Simulation summary

Task: estimate the DFT-r2SCAN result for rhombohedral La2CdPtO6 [R-3, no. 148].
Answer: mean atomic volume 13.8 A^3/atom

Task: estimate the DFT-r2SCAN result for orthorhombic V2RuGe [Ama2, no. 40].
Answer: mean atomic volume 13.3 A^3/atom

Task: estimate the DFT-r2SCAN result for AcTaON2 [P1].
Answer: mean atomic volume 13.9 A^3/atom

Q: What does DFT-r2SCAN give for monoclinic Ni2AgS4 [P2/m, no. 10] (-0.8% biaxial strain in the (001) plane)?
A: The mean atomic volume is 16.9 A^3/atom.

Q: What does DFT-HSE06 give for trigonal ZrTa2Rh9 [P-3m1, no. 164] (-1% uniaxial strain along [11-20])?
A: The mean atomic volume is 14.4 A^3/atom.

Task: estimate the r2SCAN+rVV10 result for RbK3Zn4Cl12 [R32].
Answer: mean atomic volume 34.5 A^3/atom

Q: What does optB88-vdW give for rhombohedral KLuO2 [R-3m, no. 166]?
A: The mean atomic volume is 15.2 A^3/atom.

Q: What does r2SCAN+rVV10 give for orthorhombic K2NaBiSb2 [Ibam, no. 72]?
A: The mean atomic volume is 36.6 A^3/atom.

Task: estimate the DFT-r2SCAN result for tetragonal ordered Cd0.5Zn0.5SiAs2 [I-4, no. 82].
Answer: mean atomic volume 22.7 A^3/atom

Q: What does DFT-r2SCAN give for rhombohedral Mn2ScZrS6 [R3, no. 146]?
A: The mean atomic volume is 20.1 A^3/atom.

Task: estimate the MS-B86bl result for hexagonal V4AuSnC2 [P-6m2, no. 187].
Answer: mean atomic volume 12.8 A^3/atom

Q: What does DFT-r2SCAN give for tetragonal ThRhSi3 [I4mm, no. 107]?
A: The mean atomic volume is 17.6 A^3/atom.

Q: What does DFT-r2SCAN give for LaYPb6 [Fm-3m]?
A: The mean atomic volume is 29.6 A^3/atom.

Task: estimate the DFT-PBEsol result for cubic LaMgAl4 [F-43m, no. 216].
Answer: mean atomic volume 20.5 A^3/atom

Q: What does DFT-PBEsol give for Hf2TlC MAX phase (-3% uniaxial strain along [0001])?
A: The mean atomic volume is 17.1 A^3/atom.

Task: estimate the PET-OMAD-S (machine-learned potential) result for tetragonal La2NiGa10 [I4/mmm, no. 139] (+2% biaxial strain in the (100) plane).
Answer: mean atomic volume 18.9 A^3/atom